Task: estimate the PET-MAD-S 1.6 (machine-learned potential) result for cubic lead [Im-3m, no. 229] (-0.5% strain applied along the [001] axis).
Answer: E(ε) − E(0) -0.004 meV/atom and uniaxial stress (tension positive) 0.028 GPa

Q: What does DFT-PBEsol give for tetragonal Pt3HgIn2 [P4/mmm, no. 123] (under biaxial strain of +1.5% in the (001) plane) (remark: doubtful)?
A: The E(ε) − E(0) is 1.759 meV/atom.

Q: What does DFT (LDA) give for GaBNAs [P-6m2] (+1% biaxial strain in the (0001) plane)?
A: The E(ε) − E(0) is 5.050 meV/atom and the average in-plane stress (tensile positive) is 5.109 GPa.

Task: estimate the DFT-PBEsol result for rhombohedral Cs2Rb2BeAsP [R3m, no. 160] (under biaxial strain of +1.5% in the (0001) plane).
Answer: E(ε) − E(0) 1.732 meV/atom and average in-plane stress (tensile positive) 0.471 GPa

Q: What does r2SCAN+D3(BJ) give for β-lead(II) oxide [Pbcm, no. 57] (+1.6% strain applied along the [001] axis)?
A: The E(ε) − E(0) is 1.299 meV/atom and the uniaxial stress (tension positive) is 1.373 GPa.

Task: estimate the mBEEF result for trigonal SrCa2As2 [P-3m1, no. 164] ((0001) biaxial strain, ε_∥ = +2.4%, ε_⊥ = 0).
Answer: E(ε) − E(0) 10.35 meV/atom and average in-plane stress (tensile positive) 2.111 GPa

Q: What does SevenNet-0 (machine-learned potential) give for monoclinic Y6As5S [C2/m, no. 12] (under biaxial strain of +1% in the (001) plane)?
A: The E(ε) − E(0) is 1.706 meV/atom and the average in-plane stress (tensile positive) is 1.109 GPa.

Task: estimate the DFT (r2SCAN) result for tetragonal Pb4CdTe5 [I4/mmm, no. 139] (under biaxial strain of -1% in the (001) plane).
Answer: E(ε) − E(0) 2.571 meV/atom and average in-plane stress (tensile positive) -1.196 GPa